{"formula": "YB", "sg": "Pnma", "xc": "r2SCAN meta-GGA", "average net Bader charge per Y atom [e]": 1.30, "average net Bader charge per B atom [e]": -1.30}
{"formula": "HfPdAu", "sg": "P4/nmm", "xc": "r2SCAN meta-GGA", "average net Bader charge per Hf atom [e]": 1.85, "average net Bader charge per Pd atom [e]": -0.93, "average net Bader charge per Au atom [e]": -0.93}
{"formula": "SbNS2Cl6", "sg": "Immm", "xc": "r²SCAN+rVV10", "average net Bader charge per Sb atom [e]": 2.36, "average net Bader charge per N atom [e]": -1.54, "average net Bader charge per S atom [e]": 1.16, "average net Bader charge per Cl atom [e]": -0.52}
{"formula": "Ce2ThO6", "sg": "Immm", "xc": "r2SCAN meta-GGA", "average net Bader charge per Ce atom [e]": 2.40, "average net Bader charge per Th atom [e]": 2.77, "average net Bader charge per O atom [e]": -1.26}
{"formula": "Na3La2PaSe6", "sg": "C2/m", "xc": "r²SCAN+rVV10", "average net Bader charge per Na atom [e]": 0.86, "average net Bader charge per La atom [e]": 1.77, "average net Bader charge per Pa atom [e]": 2.00, "average net Bader charge per Se atom [e]": -1.35}
{"formula": "Y3CoIn3Sn2", "sg": "P-62m", "xc": "r2SCAN meta-GGA", "average net Bader charge per Y atom [e]": 1.56, "average net Bader charge per Co atom [e]": -0.84, "average net Bader charge per In atom [e]": -0.30, "average net Bader charge per Sn atom [e]": -1.48}
{"formula": "CsK2Sc(PO4)2", "sg": "P-3m1", "xc": "r2SCAN meta-GGA", "average net Bader charge per Cs atom [e]": 0.88, "average net Bader charge per K atom [e]": 0.87, "average net Bader charge per Sc atom [e]": 2.21, "average net Bader charge per P atom [e]": 3.86, "average net Bader charge per O atom [e]": -1.57}
{"formula": "NpMoC2", "sg": "Pnma", "xc": "r2SCAN meta-GGA", "average net Bader charge per Np atom [e]": 1.75, "average net Bader charge per Mo atom [e]": 1.31, "average net Bader charge per C atom [e]": -1.53}